- CeRu4As12 [Im-3]: r2SCAN net magnetic moment μ 0.00 μ_B/atom
- ScCo₃GeC [#191]: r2SCAN net magnetic moment μ 0.00 μ_B/atom
- RbNiH [#63]: LDA net magnetic moment μ 0.03 μ_B/atom
- Ti₃Ni₂In [#123]: r2SCAN net magnetic moment μ 0.00 μ_B/atom